Compound, Space group, Theory, Result
TlAgZrTeSeS, No. 11, r2SCAN+rVV10, mean Bader charge on thallium atoms 0.60 e; mean Bader charge on silver atoms 0.08 e; mean Bader charge on zirconium atoms 2.04 e; mean Bader charge on tellurium atoms -0.59 e; mean Bader charge on selenium atoms -0.96 e; mean Bader charge on sulfur atoms -1.17 e
magnesium rhodium boride MgRh3B, No. 38, hybrid DFT (HSE06), DOS near E_F (about ±0.4 eV) 0.516 states/eV per atom
Pm-3m CsHgF3(100) on P42/mnm MgF2(100), -, r2SCAN+rVV10, ideal work of separation (W_sep) 0.81 J/m^2; shortest interatomic distance across the interface 1.93 angstrom; interfacial dipole shift -3.19 eV
yttrium scandium sulfide YScS3, No. 12, optPBE-vdW, formation enthalpy -2.13 eV per atom